Simulation summary

PH2F3 (space group P1) | r²SCAN+D4 | formation energy from the elements: -1.72 eV/atom
In₂CuSe₃I (space group P1, #1) | DFT (r2SCAN) | r2SCAN electronic dielectric constant: 7.57
AlBNAs (space group R3m), -3% uniaxial strain along [0001] | hybrid DFT (HSE06) | calculated bandgap energy: 1.21 eV
altaite (PbTe) | DFT (PBE) | Poisson's ratio ν_H in the Hill approximation: 0.241 | aggregate compressional wave velocity V_P: 3.007 km s⁻¹ | transverse acoustic velocity v_T in polycrystalline form: 1.756 km s⁻¹ | Θ_D (elastic): 176.8 K; vs measured: Poisson's ratio = 0.28 (300 K, ultrasonic pulse-echo), longitudinal speed of sound = 2910 m/s (300 K, ultrasonic pulse-echo), transverse speed of sound = 1610 m/s (300 K, ultrasonic pulse-echo), Debye temperature = 125 K (cubic, single crystal)